Simulation summary

Within r²SCAN, Co₃Ni₄Pt (P4/mmm, tetragonal) is found to have a unit cell volume (Z = 1) of 90.72 Å³ and a volume per atom of 11.34 Å³.
La4Y2O9 (C2/m) was studied in r²SCAN, where its unit cell volume equals 477.6 Å³, its number of formula units Z equals 2 and its volume per atom equals 15.92 Å³.
Cd3HgS3Se (Amm2) was studied in HSE06, where its unit cell volume equals 423.2 Å³, its number of formula units Z equals 2 and its volume per atom equals 26.45 Å³.
MgSe (P6₃mc, hexagonal) was studied in PBEsol+D3(BJ), where its unit cell volume equals 517.8 Å³ and its number of formula units Z equals 10.